Calculated properties

Calculations on n-type conduction in monoclinic copper germanium sulfide with r²SCAN with spin–orbit coupling (remark: The undoped crystal's own electrons and holes change the coefficient by 10 μV/K or more up to 10¹⁸ per cm³ at 600 K and up to 10¹⁹ at 900 K, and the second set's often at heavier doping and lower temperature too. Those values hang on the gap, and on giving electrons and holes the same relaxation time. r2SCAN usually makes a gap too narrow. HSE06 gives these bands a gap of 1.20 eV) yield a thermopower S with 1e+18 carriers/cm³ at 300 K of -247 μV/K, a thermopower S with 1e+19 carriers/cm³ at 300 K of -97 μV/K, a thermopower S with 1e+20 carriers/cm³ at 300 K of -76 μV/K and a thermopower S with 1e+21 carriers/cm³ at 300 K of -42 μV/K.

With r2SCAN, we obtain for rhombohedral Co2NiPdAl4 (R-3m) a bare conduction-electron plasma energy Ep of 6.06 eV, a lowest principal unscreened plasma frequency of 5.90 eV, a lowest-energy plasmon of 18.58 eV, an opaque-surface solar absorptance α_sol of 45 %, a T_lum (film thickness 10 nm) of 36 % and a hyperbolic bandwidth of 0.00 eV.

With HSE06+D3, we obtain for cubic lanthanum hexaboride (Pm-3m) a calculated band-gap energy of 0.0 eV.

With MACE-MPA-0+D3(BJ) (machine-learned potential), we obtain for an atomically thin sheet of monoclinic GaAlSe3 (C2/m) (1-layer-thick film) an energy of cleavage of 0.3 J/m^2.

With r²SCAN+U, we obtain for triclinic K2MnSi4O10 (P-1) an O 2p orbital occupancy per atom of 5.2 and an occupied O 2p band center relative to the valence band maximum of -4.49 eV.

With r2SCAN, we obtain for monoclinic Pd8ZnBi2 (C2/m) a N_4d(EF) of Pd in states/(eV·Pd atom) of 0.32, a N_3d(EF) of Zn in states/(eV·Zn atom) of 0.008, a N_6s(EF) of Bi in states/(eV·Bi atom) of 0.065 and a N_6p(EF) of Bi in states/(eV·Bi atom) of 0.47.

Calculations on hexagonal Y3Ni13B2 (P6/mmm) with r2SCAN yield a slope of ln(magnetic moment) vs. ln(volume) of 1.90 and a bulk modulus under hydrostatic loading of 169 GPa.

Calculations on a (010) slab of monoclinic In2Ga2N3As (Cm) (8.5 Å slab) with r2SCAN yield an E_vac − E_VBM of 4.9 eV.